{"formula": "rhombohedral YB3O6 (yttrium metaborate)", "sg": "No. 146", "xc": "HSE06", "formation energy per atom [eV/atom]": -2.80}
{"formula": "cubic UKCsBr6", "sg": "No. 216", "xc": "PBEsol", "formation energy per atom [eV/atom]": -1.65}